Computed values

Task: estimate the r²SCAN+U result for La4Co3FeO12 (P-1, no. 2).
Answer: mean Bader basin volume V_Bader of La 17.1 Å3, mean Bader basin volume V_Bader of Co 7.1 Å3, mean Bader basin volume V_Bader of Fe 7.0 Å3 and mean Bader basin volume V_Bader of O 11.2 Å3